First-principles data

[DFT-r2SCAN] MgSnF6 in R-3: net spin moment = 0.00 Bohr magnetons per atom
[r2SCAN+rVV10] BaSrHfGeO6 in Pmmm: net spin moment = 0.00 Bohr magnetons per atom